Within DFT (r2SCAN), MnZn2 in P6/mmm, #191 is found to have a colour parameter L* of 78, a colour parameter a* of 3, a b* value of 2 and a metric chroma C*ab of 4.
SiS in Cmc21 was studied in r²SCAN and r²SCAN+rVV10, where its ion-clamped dielectric constant equals 7.10, its ε_ion equals 2.36, its refractive index equals 2.66, its birefringence equals 0.985, its sub-bandgap reflectance equals 0.206 and its electronic polarizability equals 7.09 Å³ per formula unit.
spinel AgIn5S8 was studied in r²SCAN shifted to the HSE06 gap, where its static refractive index n(0) equals 2.59, its ion-clamped dielectric constant equals 6.70, its n at 589 nm equals 2.80, its photon energy at which the direct absorption coefficient reaches 1 μm⁻¹ equals 2.27 eV, its calculated onset energy in excess of the band gap Eg equals 1.32 eV and its photon energy at which the direct absorption coefficient reaches 10 μm⁻¹ equals 3.05 eV.
Mn4Co8Ga3Ge in R-3m, #166 was studied in r²SCAN+DMFT at 600 K with a fixed double counting, paramagnetic, where its DMFT spectral gap in the paramagnetic state equals 0.0 eV, its maximum DMFT instantaneous local moment √⟨m_z²⟩ equals 3.52 Bohr magnetons and its largest long-lived local moment along one axis in paramagnetic DMFT equals 3.32 Bohr magnetons.
GdHS in P-6m2, #187 was studied in DFT (r2SCAN), where its separation of the two highest valence bands in the VBM spin channel equals 1.14 eV.
Within r²SCAN with HSE06 band edges, SrGe on top of AlGaSb2(110) (remark: this method failed its lab check) is found to have an electron barrier height of 0.49 eV and a hole barrier height of 0.35 eV.
Bi2MnInO6 in P1, #1 was studied in r²SCAN+U, where its volume per atom equals 13.6 Å³/atom.
Within N12-SX, AsTe3 in Pmmm, #47 (lattice parameters set to SbTe3 values) is found to have a calculated band-gap energy of 0.00 eV.